Simulation summary

Compound & Space group & System & Theory & Remark & Substitution energy [eV] \\
\hline
Ge3Ni2Zr2 & P21/m & substitutional gold on the nickel site, sublattice concentration 1/8 & TM & doubtful: it includes the strain energy of another functional's geometry & 1.2 \\
lead sesquioxide & R-3 & substitutional antimony on the lead site (6-fold site), sublattice concentration 1/16 & DFT-PBEsol & - & -1.5 \\
CdSe & Fm-3m & Ge substituting for Se, 1 in 16 & DFT-PBEsol & doubtful & 2.5 \\
Cu2ZnSnS4 & I-42m & Cr substituting for Zn, 1 in 5 & MACE-MPA-0 (machine-learned potential) & - & 0.9 \\
CGeSi6 & Amm2 & substitutional phosphorus on the silicon site (next to 1 C), sublattice concentration 1/24 & DFT-HSE06 & doubtful: it includes the strain energy of another functional's geometry & 0.3 \\
rhombohedral molybdenum diboride & - & substitutional zirconium on the molybdenum site, sublattice concentration 1/8 & PET-OMat-S (machine-learned potential) & - & -0.4 \\
CaMgSn & P4/nmm & substitutional arsenic on the tin site, sublattice concentration 1/8 & PET-OMat-S (machine-learned potential) & - & -0.5 \\
BaI2O6 & C2/c & S substituting for O (site 3 of 3), 1 in 24 & r2SCAN+D4 & doubtful: it relaxed to a cell whose proportions differ from the given one's by over 8% & 2.7 \\
Mg2S3SeZn2 & R3m & substitutional lithium on the zinc site (next to 4 S), sublattice concentration 1/8 & DFT-PBEsol & - & 0.5 \\
CrB-type scandium monosilicide & Cmcm & substitutional calcium on the scandium site, sublattice concentration 1/14 & DFT-r2SCAN & - & 1.2 \\
ZrPt3Al2 & P63/mmc & Zn substituting for Al, 1 in 12 & DFT (LDA) & doubtful: it includes the strain energy of another functional's geometry & 0.9 \\
Cu2Rb2S4Ti & P42/mcm & substitutional zirconium on the titanium site, sublattice concentration 1/4 & PET-OMat-S (machine-learned potential) & - & -0.1 \\
Te & P3121 & In substituting for Te, 1 in 27 & PBEsol+D3(BJ) & doubtful: it includes the strain energy of another functional's geometry & -0.6 \\
CaNi3Si2 & P6/mmm & substitutional strontium on the calcium site, sublattice concentration 1/6 & DFT-r2SCAN & - & 0.7 \\
4H-germanium & - & sulfur substitutional (site 1 of 2), sublattice concentration 1/32 & DFT (LDA) & doubtful & 0.6 \\
hexagonal GeSb4Te7 & P-3m1 & Pt substituting for Sb (site 1 of 2), 1 in 16 & r2SCAN+rVV10 & - & 0.5 \\
CuInSSe & I212121 & Pb substituting for Cu, 1 in 8 & optB88-vdW & doubtful: it includes the strain energy of another functional's geometry & 1.0 \\
Al3As7Ga2In2 & Cm & substitutional phosphorus on the arsenic site (site 3 of 4), sublattice concentration 1/14 & PBEsol+D3(BJ) & doubtful: it includes the strain energy of another functional's geometry & -0.1 \\
chalcopyrite silver aluminum telluride & - & substitutional gallium on the aluminum site, sublattice concentration 1/8 & DFT-PBEsol & - & 0.3 \\
NiS6Ti3 & P-31c & substitutional tin on the nickel site, sublattice concentration 1/4 & DFT-PBEsol & - & 0.3 \\
Co3Ta & P63/mmc & substitutional rhodium on the cobalt site, sublattice concentration 1/18 & SevenNet-0 (machine-learned potential) & - & -0.4 \\
Ti3InAl2 & P4/mmm & V substituting for Ti (next to 8 Al and 4 Ti), 1 in 12 & TM & doubtful: it includes the strain energy of another functional's geometry & 0.5 \\
Ge7SSe3Te3 & Cm & Bi substituting for Ge (site 2 of 7), 1 in 28 & PET-MAD-S 1.6 (machine-learned potential) & - & 0.1 \\
ordered AlP0.5As0.5 & C222 & substitutional silicon on the arsenic site (site 1 of 2), sublattice concentration 1/12 & GAM & doubtful: it includes the strain energy of another functional's geometry & 2.1 \\
AgAl5Cu2 & Cm & substitutional germanium on the aluminum site (next to 3 Ag, 5 Al and 5 Cu), sublattice concentration 1/15 & BEEF-vdW & doubtful: it includes the strain energy of another functional's geometry & 0.6 \\
Mg4Ir2GeSi & P-6m2 & As substituting for Ge, 1 in 4 & DFT-HSE06 & - & -0.1 \\
pyrite iridium oxide & - & substitutional phosphorus on the oxygen site, sublattice concentration 1/16 & vdW-DF-C09 & doubtful: it includes the strain energy of another functional's geometry & 2.4 \\
wurtzite-stannite copper zinc silicon selenide & - & substitutional lead on the silicon site, sublattice concentration 1/4 & DFT-PBEsol & - & 1.1 \\
Ba2Pt5Au5 & Pmmm & Ca substituting for Ba (next to 6 Au and 12 Pt), 1 in 4 & DFT-PBEsol & - & 0.2 \\
Cd5Pb3S6Te2 & Cm & substitutional phosphorus on the sulfur site (site 2 of 6), sublattice concentration 1/12 & MACE-MPA-0 (machine-learned potential) & - & 1.4 \\
HgIn4P4S & R3m & substitutional germanium on the indium site (site 2 of 4), sublattice concentration 1/16 & DFT-HSE06 & - & 1.4 \\
ordered Ge0.125Si0.875 & Pmma & substitutional aluminum on the silicon site (site 4 of 5), sublattice concentration 1/28 & DFT-r2SCAN & doubtful & 0.9 \\